[r²SCAN+rVV10] cubic columbium [Im-3m]: unit cell volume (2 atoms) = 35.72 Å³
[DFT (r2SCAN)] rhombohedral Li6Mg2GeS6 [R-3]: unit cell volume (hexagonal axes, 45 atoms) = 744.8 Å³
[DFT-LDA] monoclinic WMo2VSO7 [Cm]: unit cell volume = 281.3 Å³, number of atoms in the cell = 24
[DFT (PBEsol)] CsCl-type iron rhodium: unit cell volume = 26.04 Å³, number of formula units Z = 1